With DFT (r2SCAN), we obtain for AlGa3Sc3 (C2/m) a C44 of 70.2 GPa, a C55 of 54.0 GPa, a C66 of 61.1 GPa, a C15 of 2.7 GPa, a C25 of 0.3 GPa and a C35 of 1.0 GPa.
With DFT (r2SCAN), we obtain for Sc5Zr5As6 (Amm2) a ħω_p of 3.32 eV, an rms electron group velocity at EF of 4.21 ×10⁵ m/s, a bulk resistivity × electron mean free path of 20.5 ×10⁻¹⁶ Ω m², a lowest Drude plasma frequency of 2.44 eV, a largest principal plasma frequency of 4.51 eV and a ρλ along the most favorable axis of 12.8 ×10⁻¹⁶ Ω m².
Calculations on K2NaSbO4 (I-4) with DFT (LDA) yield a wavenumber of the lowest-lying optical phonon at the Brillouin zone centre (negative if imaginary) of 34.89 cm-1.
Calculations on a (100)-oriented surface of NbTa3Ti (C2/m) (terminated by TaNb over TiTa) with DFT (r2SCAN) yield a surface energy of 2.6 J m⁻².
With hybrid DFT (HSE06), we obtain for substitutional zirconium on the yttrium site (ZrY) in CuYTeS (P2_1/c) a (+/0) CTL above the VBM of 0.88 eV and a donor ionization energy (+/0) of 0.25 eV.
Calculations on Ag(111) on HfO2(101) (tetragonal zirconia structure) with r²SCAN+rVV10 with HSE06 band edges yield an electron Schottky barrier of 2.13 eV.
With r²SCAN and HSE06, we obtain for Cu2Lu2O5 (Pna2_1) a C11 of 240 GPa, a C12 of 79.3 GPa, a C13 of 117 GPa, a C22 of 212 GPa, a C23 of 89.7 GPa and a C33 of 247 GPa.
Calculations on a (100)-oriented surface of BeZn2O3 (Imm2) (terminated by BeZn2O3 over BeZn2O3) with DFT (r2SCAN) yield a half the trace of the surface stress tensor (tensile positive) of -0.5 N/m.
With GW (G0W0 from PBEsol), we obtain for a neutral molybdenum self-interstitial (Mo(i)) in MoWS3Se (Cm) (36-atom cell) (remark: doubtful) a computed largest energy gap near the Fermi level of 0.406 eV and a computed E_gap (HOMO-LUMO) of 0.406 eV.
Calculations on mobile electrons in thallium fluoroberyllate (Pnma) with r²SCAN + SOC yield a thermoelectric power (TEP) at 300 K with doping of 1e+18 per cubic centimetre of -523 μV/K, a thermoelectric power (TEP) at 300 K with doping of 1e+19 per cubic centimetre of -328 μV/K, a thermoelectric power (TEP) at 300 K with doping of 1e+20 per cubic centimetre of -152 μV/K and a thermoelectric power (TEP) at 300 K with doping of 1e+21 per cubic centimetre of -56 μV/K.
Calculations on Sc2Pd4ZnSn (R-3m) with DFT (r2SCAN) yield a size of the Zn NMR quadrupolar coupling CQ of 0.740 MHz, a highest zero-field quadrupole resonance frequency of the Zn nuclei of 0.222 MHz, an electric field gradient Vzz at Sn of 0.24 ×10²¹ V/m² and a η of the EFG at Sn of 0.00.
Calculations on CuPd2Ba8 (C2/m) with r²SCAN+rVV10 yield a ΔEf of -0.2 eV/atom.
With r²SCAN+U, we obtain for Cd2CuCs3F9 (C2/m) an electric field gradient Vzz at Cu of -25.1 ×10²¹ V/m², a η of the EFG at Cu of 0.02, a size of the Cu NMR quadrupolar coupling CQ of 134 MHz, a highest zero-field quadrupole resonance frequency of the Cu nuclei of 66.8 MHz, an electric field gradient Vzz at Cd of -3.52 ×10²¹ V/m² and a η of the EFG at Cd of 0.17.
Calculations on BaGeP2 (I-42d) with r²SCAN+rVV10 yield a hull distance of 59 meV per atom, a cohesive energy (E_coh) of 4.07 eV/atom and a calculated density of 4.42 g/cm³.
Calculations on TcLi8O6 (R-3) with DFT (r2SCAN) yield a magnetization M of 0.0 μB per atom.
With r²SCAN with HSE06 band edges, we obtain for substitutional magnesium on the calcium site (MgCa) in quicklime a zero-phonon energy for electron capture at a centre of charge +1 of 4.98 eV, a lattice relaxation energy for electron capture by the +1 charge state of 0.89 eV, an average phonon energy for electron capture in charge state +1 of 51 meV, a lower bound to the Huang-Rhys S factor for electron capture at a centre in charge state +1 of 17.4, a classical energy barrier to non-radiative electron capture by the defect in charge state +1 of 4.68 eV and a PL peak position for radiative electron capture by the +1 charge state of 4.09 eV.